Formula, Space group, Case, Method, Remark, Result, observed
Al3Cs2F12Na(01-12) surface, "R-3m, #166", "outermost layer 2 F, subsurface F, from the bulk band edges", HSE, -, surface electron affinity 0.90 eV, -
Fe2NNb4, "Fd-3m, #227", "neutral iron monovacancy (V_{Fe}), under iron-rich conditions", r²SCAN, -, unrelaxed formation energy 1.99 eV; change of net moment -1.9 μB, -
AgO4VZn, "I-4, #82", "zinc-on-silver antisite defect (Zn_{Ag}), μ_i fixed by the host's decomposition phases", r²SCAN with HSE06 band edges, further charges may be stable, formation energy with Fermi level at valence band top (charge +1) -0.93 eV; formation energy with Fermi level at valence band top (charge 0) 1.90 eV, -
O6TaTiV2, "P1, #1", -, r²SCAN+U, -, "electrons per atom (filled shells, O 2p) 5.0; band centre from the valence band top (filled shells, O 2p) -5.47 eV", -
HfAlC2, P4/mmm, -, r²SCAN, -, formation energy -0.18 eV/atom, -
BeCd4Te5, "I-4, #82", -, r²SCAN and r²SCAN+rVV10, signs depend on the cell's orientation, Pockels coefficient (r41) -3.49 pm/V; Pockels coefficient (r63) -3.39 pm/V; Pockels coefficient (r13) -2.69 pm/V; Pockels coefficient (r51) -2.67 pm/V, -
Ba2CoO7Si2, "C2/c, #15", -, r²SCAN+U shifted to the HSE06 gap, -, refractive index at long wavelengths 1.73; electronic permittivity 2.98; refractive index at 589 nm 1.75; birefringence at long wavelengths 0.009; birefringence at 589 nm 0.009; Abbe number 52, -
Ag2MgMnCl6, R3, -, r²SCAN+U, -, hole mass (in the ab plane) 3.9 m_e; hole mass (along c) 7.3 m_e, -
Mg6O8Sn, "Fm-3m, #225", -, optB88-vdW, -, electron effective mass 0.35 m_e, -
ordered AlSb0.5As0.5(112) surface, "P-4m2, #115", "outermost layer Al, subsurface AlSbAs, from the bulk band edges", HSE, -, surface ionization energy 5.32 eV, -
B33 HfPt, Cmcm, -, r²SCAN, -, "rms displacement at 298 K (Hf, a) 0.064 Å; rms displacement at 298 K (Hf, b) 0.066 Å; rms displacement at 298 K (Hf, c) 0.076 Å; rms displacement at 298 K (Pt, a) 0.088 Å; rms displacement at 298 K (Pt, b) 0.065 Å; rms displacement at 298 K (Pt, c) 0.062 Å", -
Ga2Ir2LaSc, "P-3m1, #164", -, r²SCAN, -, "electrons per atom (filled shells, La 5d) 2.0; band centre from the Fermi level (filled shells, La 5d) -2.38 eV; electrons per atom (filled shells, La 4f) 0.2; band centre from the Fermi level (filled shells, La 4f) -1.56 eV; electrons per atom (filled shells, Sc 3d) 1.8; band centre from the Fermi level (filled shells, Sc 3d) -2.51 eV", -
Rh5Sc6Zn, "Immm, #71", -, r²SCAN, -, reflectance (450 nm) 31 %; reflectance (550 nm) 42 %; reflectance (633 nm) 54 %; reflectance (650 nm) 57 %, -
GaHfTa, "Fmmm, #69", -, MACE-MPA-0 (machine-learned potential), -, lowest optical phonon at the zone centre (negative if imaginary) 55.53 cm⁻¹, -
monoclinic Cl3Cr, -, -, revTPSS, -, formation energy -1.19 eV/atom, "formation enthalpy = -136.2 kcal/mol, or -1.477 eV/atom (violet form)"
BaAs2P, C2/m, -, r²SCAN+rVV10, -, bulk modulus 44 GPa, -
ordered Mg0.5Hg0.5SnP2, "I-4, #82", Sn-119 Mossbauer data, r²SCAN+rVV10, -, mean isomer shift against CaSnO3 or SnO2 1.61 mm/s, -
TmMn6Ge6, P6/mmm, -, r²SCAN, -, permittivity at 633 nm (ε1) 4.7; permittivity at 633 nm (ε2) 25, -
AgSbTe, "Pnma, #62", -, GGA-PBEsol, -, volume 32.0 Å³/atom, -
tetragonal ClLaO, -, hole carriers, r²SCAN+SOC, -, highest power factor over relaxation time (300 K) 27 ×10¹⁰ W/(m K² s); highest power factor over relaxation time (600 K) 46 ×10¹⁰ W/(m K² s); highest power factor over relaxation time (900 K) 53 ×10¹⁰ W/(m K² s), -
AlCuRh2, "Fm-3m, #225", -, WC, -, density of states within about 0.2 eV of the Fermi level 0.989 states/eV per atom; mean Fermi velocity 3.488 10⁵ m/s, -
Ca2I6V, "P-31m, #162", -, r²SCAN+D3(BJ), -, magnetic moment 0.33 μB/atom, -
V3Mo2Ru, Cmmm, -, r²SCAN, -, absorption of a small sphere in water (400 to 700 nm) 8.7 μm²/μm³; absorption of a small sphere in water (700 to 1350 nm) 3.6 μm²/μm³, -
ordered Sn0.5Ge0.5S, "P21/m, #11", -, HSE, -, calculated band gap 1.15 eV, -
Br6In2MnZn, "P1, #1", -, r²SCAN+U+rVV10, -, mean Bader basin volume (Zn) 13.6 Å³; mean Bader basin volume (Mn) 14.8 Å³; mean Bader basin volume (In) 36.8 Å³; mean Bader basin volume (Br) 37.5 Å³, -
AuIrTa, "Imm2, #44", -, r²SCAN, -, elastic constant (C11) 326 GPa; elastic constant (C12) 249 GPa; elastic constant (C13) 141 GPa; elastic constant (C22) 377 GPa; elastic constant (C23) 205 GPa; elastic constant (C33) 371 GPa, -
amorphous Si56Ta32Al12 oxynitride with 40% N, -, -, a learned potential, -, density 4.607 g/cm³; number density 73.736 atoms/nm³; mean coordination of the cations 4.371, -
CuHgO4Pt, "Imma, #74", -, r²SCAN+U, -, "electrons per atom (filled shells, Cu 3d) 9.2; band centre from the valence band top (filled shells, Cu 3d) -3.63 eV; electrons per atom (filled shells, Hg 5d) 9.9; band centre from the valence band top (filled shells, Hg 5d) -5.77 eV; electrons per atom (filled shells, Pt 5d) 7.6; band centre from the valence band top (filled shells, Pt 5d) -3.74 eV", -
Bi6IrNi, "C2/m, #12", -, r²SCAN+rVV10, -, volume 27.8 Å³/atom, -
CdPb3Se4, "P4/mmm, #123", [110] axis strained uniaxially by -1.5%, MS-B86bl, -, calculated band gap 0.00 eV, -
Ca3LaPt4, "P4/mmm, #123", -, r²SCAN, -, absorption of a small sphere in water (400 to 700 nm) 24 μm²/μm³; absorption of a small sphere in water (700 to 1350 nm) 4.9 μm²/μm³, -
Li5Se5U, "C2/m, #12", -, r²SCAN, -, energy above hull 38 meV/atom; cohesive energy 3.75 eV/atom; density 4.36 g/cm³; formation energy with spin-orbit coupling -1.400 eV/atom, -